First-principles data

With HSE06, we obtain for ZrTe (space group P4/nmm) a volume of the conventional unit cell of 101.6 Å³ and a number of formula units Z of 2.